* Ga11O15N (P1): r2SCAN volume of the unit cell 279.2 Å³, number of atoms in the cell 27
* SrNiAg (P21/m): r2SCAN cell volume V (72 atoms) 1769 Å³
* NaCl-type ScSe: HSE06 cell volume V 160.6 Å³, number of atoms in the cell 8
* BaSrHf2O6 (Fm-3m): SevenNet-l3i5 (machine-learned potential) volume of the conventional unit cell (40 atoms) 581.1 Å³, volume per atom 14.53 Å³